Simulation summary

Formula  Symmetry  Method  Remark  Result
Y6In2N  Fm-3m  GGA-PBEsol  -  volume of the conventional unit cell 882.0 Å³; number of formula units Z 4
Sr2Ca6Pt  Fm-3m  r²SCAN  -  volume of the conventional unit cell (Z = 4) 1504 Å³; volume per atom 41.77 Å³
HfTiNbPd  P4mm  SevenNet-0 (machine-learned potential)  doubtful: it relaxed to a cell whose proportions differ from the given one's by over 8%  volume of the conventional unit cell (4 atoms) 71.77 Å³
cesium bromodiiodide  #62  GGA-PBEsol  -  volume of the conventional unit cell 679.5 Å³; number of atoms in the cell 16
rocksalt cadmium telluride  -  GGA-PBEsol  doubtful  volume of the conventional unit cell 214.4 Å³; number of formula units Z 4
AuGaI4  #82  HSE  -  volume of the conventional unit cell 506.8 Å³; number of atoms in the cell 12
Sr2Nb5O9  #123  r²SCAN  -  volume of the conventional unit cell (16 atoms) 207.4 Å³
RbHgTaBr6  #163  r2SCAN+rVV10  -  volume of the conventional unit cell (Z = 2) 670.0 Å³
NaLiZnSe2  #156  GGA-PBEsol  -  volume of the conventional unit cell 103.1 Å³; number of formula units Z 1; volume per atom 20.62 Å³
Cs2RbCl3F12  #12  HSE  -  volume of the conventional unit cell (36 atoms) 714.2 Å³
BaSrAl4Te4Se4  #21  r²SCAN  -  volume of the conventional unit cell 894.6 Å³; number of formula units Z 2
ScZr3  #187  GGA-PBEsol  -  volume of the conventional unit cell (Z = 1) 90.51 Å³